Calculated properties

Compound  Symmetry  Theory  Mean Bader charge on yttrium atoms [e]  Mean Bader charge on gallium atoms [e]  Mean Bader charge on aluminum atoms [e]
Y₂Ga₃Al₂  #63  r2SCAN  1.56  -1.53  0.74